Task: estimate the r2SCAN meta-GGA result for NiPS (space group Pca2_1, no. 29).
Answer: field gradient Vzz (Ni) -1.44 ×10²¹ V/m², field gradient's asymmetry (Ni) 0.41, quadrupole coupling size (Ni) 5.63 MHz, highest NQR line (Ni) 2.89 MHz, field gradient Vzz (P) 6.75 ×10²¹ V/m² and field gradient's asymmetry (P) 0.23

Task: estimate the r2SCAN+rVV10 result for ordered CsK0.5Na0.5Te (space group Ibam, no. 72).
Answer: field gradient Vzz (Te) 5.01 ×10²¹ V/m² and field gradient's asymmetry (Te) 0.64

Q: What does r2SCAN meta-GGA give for Be2SrNa2F8 (space group R-3m, no. 166)?
A: The field gradient Vzz (Na) is -0.85 ×10²¹ V/m², the field gradient's asymmetry (Na) is 0.00, the quadrupole coupling size (Na) is 2.14 MHz, the highest NQR line (Na) is 1.07 MHz, the field gradient Vzz (Sr) is -12.1 ×10²¹ V/m² and the field gradient's asymmetry (Sr) is 0.00.

Q: What does r2SCAN meta-GGA give for KBaLaF6 (space group P-6)?
A: The field gradient Vzz (K) is 2.82 ×10²¹ V/m², the field gradient's asymmetry (K) is 0.00, the quadrupole coupling size (K) is 4.12 MHz, the highest NQR line (K) is 2.06 MHz, the field gradient Vzz (Ba) is 5.30 ×10²¹ V/m² and the field gradient's asymmetry (Ba) is 0.00.